First-principles data

r2SCAN+rVV10 with HSE06 band edges gives β-Li3Sb (111)/tetragonal TeO2 (100) a VBO (Li3Sb relative to TeO2) of 3.22 eV and a CBO (Li3Sb relative to TeO2) of 0.12 eV.
LDA+U gives ErInCu4 (F-43m) a magnetic moment of 0.50 μB per atom.